First-principles data

Calculations on InCl [Fm-3m, cubic] with DFT-HSE06 yield a calculated band gap of 2.20 eV.

With DFT-HSE06, we obtain for Bi2W2O9 [Pbcn, orthorhombic] a calculated band gap of 3.58 eV. As measured, Bi2W2O9 (aurivillius-like) has a band gap of 3.0 eV.

With DFT-HSE06, we obtain for NaLi2RuH5 [Immm, orthorhombic] a calculated band gap of 2.31 eV.

Calculations on GdAlH6 [R-3m, rhombohedral] with HSEsol yield a calculated band gap of 2.57 eV.